## Gd2MgZn in Fm-3m
PBE results
theoretical density: 6.56 g/cm³
decomposition energy (negative if stable): 36 meV atom⁻¹
cohesive energy: 2.69 eV atom⁻¹
DOS at the Fermi level: 1.10 per eV per atom

## AuKTe in Pmc21, #26
PBE results
theoretical density: 5.77 g/cm³
decomposition energy (negative if stable): 12 meV atom⁻¹
cohesive energy: 2.78 eV atom⁻¹

## zinc telluride
r2SCAN+rVV10 results
theoretical density: 5.70 g/cm³
decomposition energy (negative if stable): -363 meV atom⁻¹
cohesive energy: 2.63 eV atom⁻¹
experimental value: density 5.72 g/cm³ (zincblende, 300 K), cohesive energy 109 kcal/mol, or 2.36 eV per atom (ZnS type, atomization enthalpy at 298 K, thermochemical cycle)

## FeNiBi2O6 in R3, #146
r2SCAN+U results
theoretical density: 8.44 g/cm³
decomposition energy (negative if stable): 51 meV atom⁻¹

## Cs2Pd in P63/mmc
r2SCAN+rVV10 results
theoretical density: 5.33 g/cm³
decomposition energy (negative if stable): 61 meV atom⁻¹
cohesive energy: 1.95 eV atom⁻¹

## ThIr2Al in R-3m
r2SCAN results
theoretical density: 14.80 g/cm³
cohesive energy: 6.95 eV atom⁻¹
DOS at the Fermi level: 0.488 per eV per atom

## CsCl-type rubidium chloride
r2SCAN+rVV10 results
theoretical density: 3.42 g/cm³
decomposition energy (negative if stable): -357 meV atom⁻¹
cohesive energy: 3.35 eV atom⁻¹
experimental value: RbCl (NaCl structure, Fm-3m): cohesive energy 3.17 eV per atom; RbCl (cubic, Fm-3m): density 2.797 g/cm³ (single crystal, 300 K)

## NbIBr3 in Immm, #71
r2SCAN+D4 results
theoretical density: 4.79 g/cm³
decomposition energy (negative if stable): 4 meV atom⁻¹

## brezinaite (Cr3S4)
PBE results
theoretical density: 4.22 g/cm³
decomposition energy (negative if stable): -11 meV atom⁻¹
cohesive energy: 4.22 eV atom⁻¹
DOS at the Fermi level: 0.24 per eV per atom
experimental value: density 4.12 g/cm³ (brezinaite, calculated from X-ray cell)

## GaNi3Hf3 in Cmcm, #63
r2SCAN+rVV10 results
theoretical density: 11.87 g/cm³
decomposition energy (negative if stable): 86 meV atom⁻¹
cohesive energy: 5.90 eV atom⁻¹
DOS at the Fermi level: 0.97 per eV per atom

## wurtzite GaN in P63mc
r2SCAN results
theoretical density: 6.11 g/cm³
decomposition energy (negative if stable): -645 meV atom⁻¹
cohesive energy: 4.47 eV atom⁻¹
experimental value: density 6.095 g/cm³, cohesive energy 203 kcal/mol (heat of atomisation at 298 K)

## C15 Fe2Np
PBE results
theoretical density: 13.35 g/cm³
decomposition energy (negative if stable): 8 meV atom⁻¹
cohesive energy: 4.99 eV atom⁻¹
DOS at the Fermi level: 2.44 per eV per atom

## GdIrPb in P-62m
r2SCAN results
theoretical density: 13.79 g/cm³
decomposition energy (negative if stable): 29 meV atom⁻¹
cohesive energy: 5.29 eV atom⁻¹
DOS at the Fermi level: 0.60 per eV per atom

## ZrYSb in I4/mmm, #139
r2SCAN results
theoretical density: 6.57 g/cm³
cohesive energy: 5.06 eV atom⁻¹
DOS at the Fermi level: 0.92 per eV per atom

## cerium disilicide in I41/amd, #141
r2SCAN results
theoretical density: 5.34 g/cm³
decomposition energy (negative if stable): -30 meV atom⁻¹
cohesive energy: 5.11 eV atom⁻¹
DOS at the Fermi level: 0.71 per eV per atom
experimental value: density 5.31 g/cm³ (body-centred tetragonal)

## FeAsO4 in P-1
r2SCAN+U results
theoretical density: 3.92 g/cm³
decomposition energy (negative if stable): -33 meV atom⁻¹
experimental value: FeAsO4 (monoclinic, P21/c): density 4.32 g/cm³ (single crystal, specific gravity)

## GaCuLa2Si in Cmcm, #63
PBEsol results
theoretical density: 6.38 g/cm³
DOS at the Fermi level: 0.67 per eV per atom

## BiBS3 in P63, #173
r2SCAN+rVV10 results
theoretical density: 4.66 g/cm³
decomposition energy (negative if stable): 73 meV atom⁻¹
cohesive energy: 4.01 eV atom⁻¹

## MgZrF6 in P42/mcm
r2SCAN results
theoretical density: 4.29 g/cm³
decomposition energy (negative if stable): 32 meV atom⁻¹
cohesive energy: 5.52 eV atom⁻¹

## CaLa2S3F2 in I4/mmm
r2SCAN results
theoretical density: 4.57 g/cm³
cohesive energy: 5.72 eV atom⁻¹

## Mg2Au in Pnma
PBE results
theoretical density: 6.98 g/cm³
decomposition energy (negative if stable): -25 meV atom⁻¹
cohesive energy: 2.52 eV atom⁻¹
DOS at the Fermi level: 0.35 per eV per atom

## SnEu2F6 in P-3m1, #164
r2SCAN+rVV10 results
theoretical density: 6.14 g/cm³
decomposition energy (negative if stable): 186 meV atom⁻¹
cohesive energy: 5.04 eV atom⁻¹
DOS at the Fermi level: 0.38 per eV per atom

## Cs2KFe2S4 in C2/m
r2SCAN results
theoretical density: 3.32 g/cm³
decomposition energy (negative if stable): 14 meV atom⁻¹
cohesive energy: 3.72 eV atom⁻¹

## AlAcCl6 in C2, #5
r2SCAN+rVV10 results
theoretical density: 3.22 g/cm³
cohesive energy: 4.27 eV atom⁻¹